Calculated properties

At the r²SCAN level, AsPt3Te2 (Cmcm) shows a calculated band gap of 0.00 eV.
According to HSE, alpha-SrCN2 (Pnma) has a calculated band gap of 4.84 eV.
At the LDA level, the (100) surface of RbMgAgTe2 (I-4m2) (13.4 Å film) (remark: doubtful: the cells may differ in a second way, such as a distortion that only some of them made, so their differences needn't come from the stated change) shows a calculated band gap of 1.32 eV.
According to HSE12s, Ba3CaSe2Te2 (Imm2) has a calculated band gap of 2.35 eV.
At the TPSS level, As3CsK (Fmmm) shows a calculated band gap of 0.41 eV.
At the HSE level, O10Sc2Se2Te (P21/c) shows a calculated band gap of 5.38 eV.
At the HSE level, C4H5GdN2O7S (P21/c) shows a calculated band gap of 4.82 eV.
According to AM05, In4PSb3 (Cm) (+1% uniaxial strain parallel to [001]) has a calculated band gap of 0.00 eV.
At the r²SCAN level, AlNi16Sr2 (R3m) shows a calculated band gap of 0.00 eV.
At the HSE level, FrH2 (C2/m) shows a calculated band gap of 3.20 eV.
According to r2SCAN+rVV10, Cl6Cu2K2Li (C2/m) has a calculated band gap of 0.00 eV.
According to LDA (VWN), PtTa (Pmma) has a calculated band gap of 0.00 eV. Measurements on PtTa (phase not stated) find a band gap of 0 eV (a metal, no gap).
According to HSE, Na3O8RuSc3 (R-3m) has a calculated band gap of 2.05 eV.
According to HSE, CdO6SrTaY (F-43m) has a calculated band gap of 3.62 eV.
At the HISS+SOC level, CsH6InLiRb (P3m1) ((0001) in-plane biaxial strain of +0.8%) shows a calculated band gap of 2.95 eV.
According to HSE, Bi2O7Y2 (C2221) has a calculated band gap of 2.28 eV.